Simulation summary

Compound & Functional & Remark & Result \\
\hline
TiAlN2(001) [rock salt (100)]/Au(100) junction & r²SCAN+rVV10 & - & work of separation per unit area 2.23 J/m2; shortest film–substrate distance 2.61 Å; work function of TiAlN2 minus that of Au -3.52 eV \\
In(001)/Nb5Te4(110) junction & r²SCAN+rVV10 & - & work of separation per unit area 0.680 J/m2; shortest film–substrate distance 2.94 Å; work function of In minus that of Nb5Te4 0.0173 eV \\
Pm-3n Nb3Pt(100) on Fm-3m ZrB12(100) & r²SCAN+rVV10 & - & work of separation per unit area 5.45 J/m2; shortest film–substrate distance 2.16 Å; work function of Nb3Pt minus that of ZrB12 -0.45 eV \\
In2Ge2O7(010)/tetragonal GeO2(100) junction & r²SCAN+rVV10 & - & work of separation per unit area 0.678 J/m2; shortest film–substrate distance 1.82 Å; interface dipole potential step ΔV -0.933 eV \\
PtSe2(0001)/LaRh2(111) junction & r²SCAN+rVV10 & - & work of separation per unit area 1.63 J/m2; shortest film–substrate distance 2.31 Å; work function of PtSe2 minus that of LaRh2 1.91 eV \\
W(110) on Zr-ended SrZrO3(101) (orthorhombic perovskite structure) & r²SCAN+rVV10 & this method failed a lab check: a work of adhesion's change between two substrates & interface separation energy 1.94 J/m2; W_adh (upper limit 2 × metal surface energy) 1.94 J/m2; equilibrium wetting angle θeq 120 degrees \\
Ti5Si4(001)/TiN(100) junction & r²SCAN+rVV10 & - & work of separation per unit area 2.46 J/m2; shortest film–substrate distance 1.90 Å; work function of Ti5Si4 minus that of TiN 0.74 eV \\
Nb4O5(201)/Th3N4(0001) junction & r²SCAN+rVV10 & this method failed a lab check: work of separation & work of separation per unit area 1.78 J/m2 \\
Ta(110)/quartz-structured SiO2(0001) & r²SCAN+rVV10 & this method failed its lab check & interface separation energy 0.28 J/m2; W_adh (upper limit 2 × metal surface energy) 0.28 J/m2; equilibrium wetting angle θeq 154 degrees \\
PrH2(111)/YSe(100) junction & r²SCAN+rVV10 & - & work of separation per unit area 0.908 J/m2; shortest film–substrate distance 2.10 Å; work function of PrH2 minus that of YSe 0.0712 eV \\
Mg2Si(110)/Bi2Sn2O7(110) junction & r²SCAN+rVV10 & - & work of separation per unit area 2.05 J/m2; shortest film–substrate distance 1.71 Å; interface dipole potential step ΔV 0.339 eV \\
InSb(100)/PbS(100) junction & r²SCAN+rVV10 & - & work of separation per unit area 0.490 J/m2; shortest film–substrate distance 2.66 Å; interface dipole potential step ΔV 0.672 eV \\